{"compound": "HgCd2SeS2", "space_group": "Cmc21, No. 36", "method": "r²SCAN+rVV10", "average second-order on-site IFC of Hg atoms [N/m]": 70, "average second-order on-site IFC of Cd atoms [N/m]": 94, "average second-order on-site IFC of Se atoms [N/m]": 116, "average second-order on-site IFC of S atoms [N/m]": 123}
{"compound": "NbAl", "space_group": "P4/mmm, No. 123", "method": "BEEF-vdW", "volume per atom [Å^3/atom]": 16.9}
{"compound": "SrPdSi2", "space_group": "Cmcm, No. 63", "method": "r²SCAN", "occupation n_4d per Pd atom": 9.3, "DOS-weighted average of E − E_F over occupied Pd 4d states [eV]": -4.05, "occupation n_3p per Si atom": 3.1, "DOS-weighted average of E − E_F over occupied Si 3p states [eV]": -3.02}
{"compound": "Hg10TcSiSe4S8", "space_group": "P1, No. 1", "system": "(011) facet", "method": "r²SCAN+rVV10", "remark": "perhaps lowered by a distortion", "surface energy σ [J/m2]": 0.37}
{"compound": "RuB", "space_group": "P-6m2, No. 187", "method": "HSE", "volume per atom [Å^3/atom]": 9.9}
{"compound": "Bi2SnS4", "space_group": "C2/m, No. 12", "method": "HSE", "calculated direct band gap [eV]": 1.14, "calculated energy gap including spin-orbit interaction [eV]": 0.46, "calculated SOC-corrected minimum direct gap [eV]": 0.74, "measured": "Bi2SnS4 (hexagonal): band gap 0.54 eV"}
{"compound": "sulvanite-type Cu3TaSe4", "method": "r²SCAN", "powder d_eff [pm/V]": 7.35, "largest second-harmonic generation d coefficient for all-parallel polarisations [pm/V]": 10.0, "refractive index (RI)": 2.562, "Miller's delta [pm/V]": 0.043}
{"compound": "Ca4ScGa5", "space_group": "P4/mmm, No. 123", "method": "r²SCAN", "Ca 3d PDOS at E_F (states/eV/Ca atom)": 0.28, "Sc 3d PDOS at E_F (states/eV/Sc atom)": 0.69, "Ga 4s PDOS at E_F (states/eV/Ga atom)": 0.043, "Ga 4p PDOS at E_F (states/eV/Ga atom)": 0.40}
{"compound": "CmCd3P3", "space_group": "P63/mmc, No. 194", "method": "r²SCAN", "E_f [eV atom⁻¹]": -0.59}
{"compound": "ZrO2 with a largely disordered Ta3Ca overlayer, interfacial oxygen 2 nm⁻²", "method": "r²SCAN with HSE06 band edges", "remark": "a learned potential made the glass; doubtful", "p-type barrier height [eV]": 4.224}
{"compound": "Hg2SeS", "space_group": "I-42d, No. 122", "method": "r²SCAN+rVV10", "interband contribution to ε_2 at 3 eV": 7.0, "interband contribution to ε_2 at 5 eV": 5.1}
{"compound": "Ag3Zn5", "space_group": "Cmmm, No. 65", "method": "r²SCAN", "E_f [eV atom⁻¹]": -0.01}
{"compound": "Ba3SrCa2W2O12", "space_group": "P1, No. 1", "method": "r²SCAN", "effective mass of electrons at an angle of 27° to [01−1] [m_0]": 0.77, "electron mass in a direction 15° away from the perpendicular to the b–c plane [m_0]": 0.92, "effective mass of electrons at an angle of 5° to [111] [m_0]": 1.4}
{"compound": "Ca2Y3Sn4", "space_group": "P21/c", "method": "r²SCAN", "zz component of the Ca electric-field-gradient tensor in its principal axis system [×10²¹ V/m²]": -1.02, "calcium electric field gradient (EFG) asymmetry parameter": 0.92, "Ca quadrupolar coupling magnitude [MHz]": 1.01, "Ca NQR frequency ν_NQR (highest line) [MHz]": 0.197}
{"compound": "Na4Sr2MgSi2N6", "space_group": "C2/m, No. 12", "method": "HSE", "calculated VBM–CBM gap [eV]": 2.74}
{"compound": "SrB4Se7", "space_group": "Pmn21, No. 31", "method": "r²SCAN", "energy above hull (E_hull) [meV per atom]": 40, "cohesive energy [eV atom⁻¹]": 4.22, "ρ [g/cm^3]": 4.89}
{"compound": "Ba2PO3N", "space_group": "Pnma", "method": "r²SCAN", "pressure coefficient of the highest-frequency mode [cm-1/GPa]": 8.3, "−∂ln ν/∂ln V for the topmost phonon mode": 0.60, "lowest mode gamma of vibrations at 50 cm-1 or higher": 0.2, "K_0 [GPa]": 79}
{"compound": "danburite (CaSi2B2O8)", "system": "(001) facet, CaB2O3-terminated, with 2 O beneath, from the bulk band edges", "method": "r²SCAN", "surface ionization potential (IP) [eV]": 7.62}
{"compound": "MgMn4Ge3", "space_group": "P4/nmm, No. 129", "method": "r²SCAN", "ρ [g/cm^3]": 5.77, "E_hull (compound itself excluded from the hull) [meV per atom]": 53, "cohesive energy [eV atom⁻¹]": 3.46, "total density of states (TDOS) at E_F [per eV per atom]": 0.33}
{"compound": "SiSn", "space_group": "R-3m, No. 166", "method": "HSE", "calculated VBM–CBM gap [eV]": 0.93}
{"compound": "C7H5NO3S", "space_group": "P21/c, No. 14", "method": "r²SCAN+rVV10 shifted to the HSE06 gap", "refractive index extrapolated to infinite wavelength": 1.78, "high-frequency dielectric constant ε_∞": 3.17, "real refractive index (589 nm)": 1.83, "long-wavelength Δn": 0.288, "optical birefringence at 589 nm": 0.318, "Abbe number V_d": 22}
{"compound": "BaZn2Ge2", "space_group": "I4/mmm, No. 139", "method": "r²SCAN", "density of states at the Fermi energy [per eV per atom]": 0.16}
{"compound": "SbTe2", "space_group": "C2/m, No. 12", "method": "r²SCAN", "density of states within about 0.2 eV of the Fermi energy [states/eV per atom]": 0.441}
{"compound": "Sr2Ge", "space_group": "Fm-3m", "method": "r²SCAN", "elastic modulus c11 [GPa]": 69.0, "elastic modulus c12 [GPa]": 10.6, "elastic modulus c44 [GPa]": 14.7}